Computed values

With r2SCAN, we obtain for Hf3RhPd2Al3 [P-62m] (remark: metallic, and in good metals electrons carry most of the heat) a B/G ratio of 4.22, a compressional wave velocity of 4.54 km/s, a shear-wave speed c_s of 1.93 km/s, an average sound velocity of 2.18 km/s, a Θ_D of 251 K and a minimum phonon thermal conductivity of 0.70 W/(m·K).
With r2SCAN+rVV10, we obtain for LiSrSb [Pnma] a B/G ratio of 1.27, a compressional wave velocity of 4.16 km/s, a shear-wave speed c_s of 2.58 km/s, an average sound velocity of 2.84 km/s, a Θ_D of 282 K and a minimum phonon thermal conductivity of 0.57 W/(m·K).
Calculations on double perovskite BaYMn2O6 [C2/m, monoclinic] with r2SCAN+U (remark: metallic, and in good metals electrons carry most of the heat) yield a B/G ratio of 2.09, a compressional wave velocity of 6.64 km/s, a shear-wave speed c_s of 3.59 km/s, an average sound velocity of 4.01 km/s, a Θ_D of 527 K and a minimum phonon thermal conductivity of 1.5 W/(m·K).
Calculations on VPd9Ga2 [P4/mmm, tetragonal] with r2SCAN (remark: metallic, and in good metals electrons carry most of the heat) yield a B/G ratio of 2.96, a compressional wave velocity of 4.84 km/s, a shear-wave speed c_s of 2.34 km/s, an average sound velocity of 2.63 km/s, a Θ_D of 320 K and a minimum phonon thermal conductivity of 0.89 W/(m·K).
With r2SCAN, we obtain for La4CuZn [P4/mmm, tetragonal] (remark: metallic, and in good metals electrons carry most of the heat) a B/G ratio of 1.69, a compressional wave velocity of 3.19 km/s, a shear-wave speed c_s of 1.83 km/s, an average sound velocity of 2.04 km/s, a Θ_D of 196 K and a minimum phonon thermal conductivity of 0.40 W/(m·K).
Calculations on Sc4HfCo5 [P4/mmm, tetragonal] with r2SCAN (remark: metallic, and in good metals electrons carry most of the heat) yield a B/G ratio of 1.58, a compressional wave velocity of 5.41 km/s, a shear-wave speed c_s of 3.17 km/s, an average sound velocity of 3.51 km/s, a Θ_D of 419 K and a minimum phonon thermal conductivity of 1.0 W/(m·K).
With r2SCAN, we obtain for Ti10CoSb5 [I422, tetragonal] (remark: metallic, and in good metals electrons carry most of the heat) a B/G ratio of 1.87, a compressional wave velocity of 5.67 km/s, a shear-wave speed c_s of 3.17 km/s, an average sound velocity of 3.53 km/s, a Θ_D of 402 K and a minimum phonon thermal conductivity of 0.98 W/(m·K).
With r2SCAN, we obtain for CaIr2Zn2B [P4/mmm, tetragonal] (remark: metallic, and in good metals electrons carry most of the heat) a B/G ratio of 1.78, a compressional wave velocity of 5.03 km/s, a shear-wave speed c_s of 2.85 km/s, an average sound velocity of 3.17 km/s, a Θ_D of 376 K and a minimum phonon thermal conductivity of 0.95 W/(m·K).
Calculations on Y4IrSeS2 [P2/m, monoclinic] with r2SCAN (remark: metallic, and in good metals electrons carry most of the heat) yield a B/G ratio of 1.92, a compressional wave velocity of 4.61 km/s, a shear-wave speed c_s of 2.56 km/s, an average sound velocity of 2.85 km/s, a Θ_D of 298 K and a minimum phonon thermal conductivity of 0.67 W/(m·K).
With r2SCAN+rVV10, we obtain for LiAl(NH2)4 [P21/c] a B/G ratio of 1.71, a compressional wave velocity of 4.58 km/s, a shear-wave speed c_s of 2.62 km/s, an average sound velocity of 2.92 km/s, a Θ_D of 427 K and a minimum phonon thermal conductivity of 1.3 W/(m·K).
Calculations on LiAc3Cr2O9 [C2] with r2SCAN+U yield a B/G ratio of 1.71, a compressional wave velocity of 5.77 km/s, a shear-wave speed c_s of 3.31 km/s, an average sound velocity of 3.68 km/s, a Θ_D of 478 K and a minimum phonon thermal conductivity of 1.3 W/(m·K).
With r2SCAN, we obtain for BaLa2CoS5 [I4/mcm, tetragonal] a B/G ratio of 1.79, a compressional wave velocity of 4.75 km/s, a shear-wave speed c_s of 2.69 km/s, an average sound velocity of 2.99 km/s, a Θ_D of 308 K and a minimum phonon thermal conductivity of 0.68 W/(m·K).
With r2SCAN, we obtain for Rh2PdPt [P4mm, tetragonal] (remark: metallic, and in good metals electrons carry most of the heat) a B/G ratio of 2.47, a compressional wave velocity of 5.14 km/s, a shear-wave speed c_s of 2.64 km/s, an average sound velocity of 2.95 km/s, a Θ_D of 361 K and a minimum phonon thermal conductivity of 0.98 W/(m·K).
Calculations on Ba2CrWO6 [I4/mmm, tetragonal] with r2SCAN+U yield a B/G ratio of 1.82, a compressional wave velocity of 5.49 km/s, a shear-wave speed c_s of 3.09 km/s, an average sound velocity of 3.44 km/s, a Θ_D of 427 K and a minimum phonon thermal conductivity of 1.1 W/(m·K).
Calculations on Mn3Pd12Sb [P4/mmm, tetragonal] with r2SCAN (remark: metallic, and in good metals electrons carry most of the heat) yield a B/G ratio of 2.89, a compressional wave velocity of 4.72 km/s, a shear-wave speed c_s of 2.30 km/s, an average sound velocity of 2.58 km/s, a Θ_D of 310 K and a minimum phonon thermal conductivity of 0.84 W/(m·K).
With r2SCAN, we obtain for Ho3ScO6 [R-3, rhombohedral] a B/G ratio of 2.31, a compressional wave velocity of 5.83 km/s, a shear-wave speed c_s of 3.05 km/s, an average sound velocity of 3.41 km/s, a Θ_D of 423 K and a minimum phonon thermal conductivity of 1.2 W/(m·K).
Calculations on LaYZn2Ga2 [P-3m1, trigonal] with r2SCAN (remark: metallic, and in good metals electrons carry most of the heat) yield a B/G ratio of 1.36, a compressional wave velocity of 4.78 km/s, a shear-wave speed c_s of 2.91 km/s, an average sound velocity of 3.22 km/s, a Θ_D of 343 K and a minimum phonon thermal conductivity of 0.76 W/(m·K).
Calculations on Y2Co3Ni [R-3m, rhombohedral] with r2SCAN (remark: metallic, and in good metals electrons carry most of the heat) yield a B/G ratio of 2.45, a compressional wave velocity of 4.84 km/s, a shear-wave speed c_s of 2.49 km/s, an average sound velocity of 2.79 km/s, a Θ_D of 333 K and a minimum phonon thermal conductivity of 0.88 W/(m·K).
With r2SCAN, we obtain for Bi7Ir3O18 [Cm] (remark: metallic, and in good metals electrons carry most of the heat) a B/G ratio of 1.80, a compressional wave velocity of 4.04 km/s, a shear-wave speed c_s of 2.28 km/s, an average sound velocity of 2.54 km/s, a Θ_D of 314 K and a minimum phonon thermal conductivity of 0.83 W/(m·K).
With r2SCAN, we obtain for SrPtGa2 [Cmcm, orthorhombic] (remark: metallic, and in good metals electrons carry most of the heat) a B/G ratio of 2.63, a compressional wave velocity of 3.79 km/s, a shear-wave speed c_s of 1.90 km/s, an average sound velocity of 2.14 km/s, a Θ_D of 228 K and a minimum phonon thermal conductivity of 0.54 W/(m·K).
Calculations on CoRuZnSn [F-43m, cubic] with r2SCAN (remark: metallic, and in good metals electrons carry most of the heat) yield a B/G ratio of 2.11, a compressional wave velocity of 5.16 km/s, a shear-wave speed c_s of 2.78 km/s, an average sound velocity of 3.10 km/s, a Θ_D of 380 K and a minimum phonon thermal conductivity of 1.0 W/(m·K).
With r2SCAN, we obtain for TmIr2 [Fd-3m, cubic] (remark: metallic, and in good metals electrons carry most of the heat) a B/G ratio of 2.31, a compressional wave velocity of 4.48 km/s, a shear-wave speed c_s of 2.35 km/s, an average sound velocity of 2.63 km/s, a Θ_D of 302 K and a minimum phonon thermal conductivity of 0.76 W/(m·K).
Calculations on ZrGeTe4 [Cmc21, orthorhombic] with r2SCAN+rVV10 yield a B/G ratio of 1.42, a compressional wave velocity of 2.97 km/s, a shear-wave speed c_s of 1.79 km/s, an average sound velocity of 1.98 km/s, a Θ_D of 190 K and a minimum phonon thermal conductivity of 0.38 W/(m·K).
Calculations on EuCu4Al8 [I4/mmm, tetragonal] with r2SCAN (remark: metallic, and in good metals electrons carry most of the heat) yield a B/G ratio of 1.43, a compressional wave velocity of 6.29 km/s, a shear-wave speed c_s of 3.78 km/s, an average sound velocity of 4.19 km/s, a Θ_D of 503 K and a minimum phonon thermal conductivity of 1.3 W/(m·K).
With r2SCAN, we obtain for RbLiHfF6 [P-31c] a B/G ratio of 2.23, a compressional wave velocity of 3.23 km/s, a shear-wave speed c_s of 1.71 km/s, an average sound velocity of 1.91 km/s, a Θ_D of 221 K and a minimum phonon thermal conductivity of 0.56 W/(m·K).
Calculations on Ag2Ge3Te4 [C2/m] with r2SCAN+rVV10 yield a B/G ratio of 1.57, a compressional wave velocity of 3.17 km/s, a shear-wave speed c_s of 1.86 km/s, an average sound velocity of 2.06 km/s, a Θ_D of 206 K and a minimum phonon thermal conductivity of 0.43 W/(m·K).
Calculations on YCr2B6 [Immm, orthorhombic] with r2SCAN (remark: metallic, and in good metals electrons carry most of the heat) yield a B/G ratio of 1.10, a compressional wave velocity of 9.36 km/s, a shear-wave speed c_s of 6.00 km/s, an average sound velocity of 6.59 km/s, a Θ_D of 936 K and a minimum phonon thermal conductivity of 2.7 W/(m·K).
With r2SCAN+rVV10, we obtain for C32H20N4 [P-1, triclinic] a B/G ratio of 2.66, a compressional wave velocity of 3.81 km/s, a shear-wave speed c_s of 1.91 km/s, an average sound velocity of 2.14 km/s, a Θ_D of 295 K and a minimum phonon thermal conductivity of 0.91 W/(m·K).
Calculations on Sr2CaNi9 [R-3m, rhombohedral] with r2SCAN (remark: metallic, and in good metals electrons carry most of the heat) yield a B/G ratio of 2.43, a compressional wave velocity of 4.79 km/s, a shear-wave speed c_s of 2.47 km/s, an average sound velocity of 2.77 km/s, a Θ_D of 334 K and a minimum phonon thermal conductivity of 0.89 W/(m·K).
Calculations on ZrPdCu [I4mm, tetragonal] with r2SCAN (remark: metallic, and in good metals electrons carry most of the heat) yield a B/G ratio of 2.82, a compressional wave velocity of 5.03 km/s, a shear-wave speed c_s of 2.47 km/s, an average sound velocity of 2.77 km/s, a Θ_D of 326 K and a minimum phonon thermal conductivity of 0.86 W/(m·K).
Calculations on K3Sc(PO4)2 [P-3, trigonal] with r2SCAN yield a B/G ratio of 1.95, a compressional wave velocity of 6.09 km/s, a shear-wave speed c_s of 3.36 km/s, an average sound velocity of 3.75 km/s, a Θ_D of 464 K and a minimum phonon thermal conductivity of 1.2 W/(m·K).
With r2SCAN, we obtain for SrB2C2 [I4/mcm, tetragonal] a B/G ratio of 1.37, a compressional wave velocity of 8.44 km/s, a shear-wave speed c_s of 5.13 km/s, an average sound velocity of 5.67 km/s, a Θ_D of 740 K and a minimum phonon thermal conductivity of 2.0 W/(m·K).